First-principles data

r²SCAN gives Bi as a dilute alloying solute in Ir3 Ni1 [I4/mmm] an enthalpy of solution of Bi of 2.28 eV, an enthalpy of solution of Bi at saturation of 2.37 eV and a ΔV_rel(Bi) of 8.6 Å3.